Calculated properties

At the r²SCAN level, B$_3$Mn$_8$Si$_2$ (#59) shows a cell volume V of 281.6 Å³, a number of atoms in the cell of 26 and a volume per atom of 10.83 Å³.

According to MS2, Pt$_3$Ta (#221) has a cell volume V of 61.28 Å³, a number of atoms in the cell of 4 and a volume per atom of 15.32 Å³.

According to MACE-MPA-0 (machine-learned potential), TiNbCN (Pmm2) has a cell volume V of 43.47 Å³ and a number of formula units Z of 1.

At the r²SCAN level, InRh$_6$Y$_5$ (#71) shows a cell volume V of 462.2 Å³, a number of formula units Z of 2 and a volume per atom of 19.26 Å³.

According to vdW-DF-C09, In$_4$SSe$_3$ (#6) has a cell volume V of 230.1 Å³ and a number of formula units Z of 1.

At the r²SCAN level, EuCd2P2 (P-3m1, trigonal) shows a cell volume V (5 atoms) of 115.8 Å³ and a volume per atom of 23.15 Å³.

At the r²SCAN level, Ba$_2$F$_3$Ga$_2$Rh$_2$ (#129) shows a cell volume V of 341.8 Å³, a number of formula units Z of 2 and a volume per atom of 18.99 Å³.

At the HSE06 level, Pb5Ge3O8 (Cm) shows a cell volume V (32 atoms) of 593.3 Å³.

According to PET-OMat-S (machine-learned potential), AuPd$_6$Sb$_2$ (#12) has a cell volume V of 307.7 Å³, a number of formula units Z of 2 and a volume per atom of 17.10 Å³.

According to r²SCAN, InGaAlP3 (P3m1) has a cell volume V of 132.5 Å³ and a number of formula units Z of 1.

At the r2SCAN+D3(BJ) level, HfS$_4$V (#187) shows a cell volume V of 119.4 Å³ and a number of atoms in the cell of 6.

According to PET-MAD-S 1.6+D3(BJ) (machine-learned potential), MoSnS4 (I-4) has a cell volume V of 329.9 Å³ and a number of atoms in the cell of 12.

At the PBEsol level, Ca2ZnSn (Fm-3m) shows a cell volume V of 409.9 Å³, a number of formula units Z of 4 and a volume per atom of 25.62 Å³.

According to r²SCAN, AsNi$_2$Y$_5$ (#140) has a cell volume V (32 atoms) of 737.3 Å³.

At the PET-OMat-S (machine-learned potential) level, BSc$_6$SiSn (#174) shows a cell volume V (Z = 1) of 181.3 Å³.

At the mBEEF level, Li4RhAg3 (R-3m) shows a cell volume V (hexagonal axes, 24 atoms) of 335.0 Å³ and a volume per atom of 13.96 Å³.

According to r²SCAN, AsIr$_2$LaSi (#129) has a cell volume V (10 atoms) of 181.6 Å³.

At the PBEsol level, CoPtSi2 (Pm) shows a cell volume V (Z = 4) of 209.6 Å³.

According to PBE+D3(BJ), PtBi2 (I4/mmm) has a cell volume V (Z = 2) of 145.4 Å³ and a volume per atom of 24.24 Å³.

According to r2SCAN+rVV10, H$_4$P$_2$Sr$_3$ (#33) has a cell volume V (36 atoms) of 698.0 Å³ and a volume per atom of 19.39 Å³.

According to PBEsol, InN$_2$P (#156) has a cell volume V of 57.38 Å³ and a number of formula units Z of 1.

According to r²SCAN, copper chromium diselenide (#156) has a cell volume V (Z = 1) of 76.52 Å³.

According to PET-OMat-S (machine-learned potential), MoSi2-type AlAu$_2$ has a cell volume V of 100.4 Å³, a number of atoms in the cell of 6 and a volume per atom of 16.73 Å³.

At the PBEsol level, TiW3CN3 (Amm2) shows a cell volume V of 159.0 Å³, a number of atoms in the cell of 16 and a volume per atom of 9.938 Å³.